Computed values

Formula; Space group; Theory; Remark; Result
GeSSe; P3m1; LDA; -; unit cell volume (Z = 1) 60.17 Å³
Co3GeSe5; P2/m; r²SCAN; -; unit cell volume (18 atoms) 300.2 Å³
MgCu2-type Fe2Zr; -; GGA-PBEsol; -; "unit cell volume 333.5 Å³; number of formula units Z 8"
rock-salt GeS; Fm-3m; LDA; -; unit cell volume (8 atoms) 152.2 Å³
MgRuO4; P2/c; HSE06; -; "unit cell volume 127.4 Å³; number of atoms in the cell 12; volume per atom 10.62 Å³"
rock-salt PbSe; -; GGA-PBEsol; -; unit cell volume (8 atoms) 226.5 Å³
Cu2AgNaO4; P2/m; r2SCAN+U; -; "unit cell volume 90.32 Å³; number of atoms in the cell 8"
AgCuTi2Zr2; P4mm; r²SCAN; -; "unit cell volume (Z = 1) 109.4 Å³; volume per atom 18.23 Å³"
Au2MgGeSe4; I-42m; GGA-PBEsol; -; "unit cell volume 402.0 Å³; number of formula units Z 2"
MgMnTiP3O12; Cc; r2SCAN+U; -; unit cell volume (72 atoms) 864.0 Å³
AlTi4ScN2; P-6m2; GGA-PBEsol; -; "unit cell volume 110.1 Å³; number of formula units Z 1"
Rh5Pt; P4/mmm; GGA-PBEsol; -; "unit cell volume 83.15 Å³; number of formula units Z 1"
ordered Ga0.25Sc0.75N; Cm; PET-MAD-S 1.6+D3(BJ) (machine-learned potential); -; "unit cell volume 203.0 Å³; number of atoms in the cell 16"
SnLiS2; R-3m; r²SCAN; -; unit cell volume (hexagonal axes, Z = 3) 233.4 Å³
Ti6In2O; Fm-3m; GGA-PBEsol; -; "unit cell volume 563.0 Å³; number of atoms in the cell 36"
BaSnZr2O6; Amm2; GGA-PBEsol; -; "unit cell volume 290.9 Å³; number of formula units Z 2"
SnNbHfS6; Cm; rev-vdW-DF2; -; "unit cell volume 388.1 Å³; number of formula units Z 2"
Sr2SBr2; R-3m; rev-vdW-DF2; -; "unit cell volume (hexagonal axes) 487.3 Å³; number of formula units Z 3"
SnInAu; P4/nmm; AM05; -; "unit cell volume 134.7 Å³; number of formula units Z 2"
GaIn3P4; Amm2; PBE+D3(BJ); -; "unit cell volume 389.7 Å³; number of formula units Z 2; volume per atom 24.35 Å³"
In3Zn2; P4/mbm; MACE-MPA-0 (machine-learned potential); doubtful: it relaxed to a cell whose proportions differ from the given one's by over 8%; "unit cell volume 227.8 Å³; number of formula units Z 2"
Al4BeMgCuLi3Se2S8; P1; r²SCAN; -; "unit cell volume 1583 Å³; number of formula units Z 4"
In2Ag3LiBa2Ge2; Pmm2; PET-OMat-S (machine-learned potential); -; "unit cell volume (Z = 1) 257.6 Å³; volume per atom 25.76 Å³"
MgZn5Ga8; I-4; r²SCAN; -; "unit cell volume 489.7 Å³; number of formula units Z 2; volume per atom 17.49 Å³"